{"formula": "monoclinic BaSi(AsO4)2", "sg": "C2/m", "xc": "DFT-r2SCAN", "energy above hull [meV/atom]": 42, "cohesive energy [eV/atom]": 5.08, "density [g/cm³]": 4.58}
{"formula": "tetragonal Cu2MgZrS4 (112) surface", "sg": "I-4", "xc": "DFT-r2SCAN", "surface energy [J/m²]": 0.61}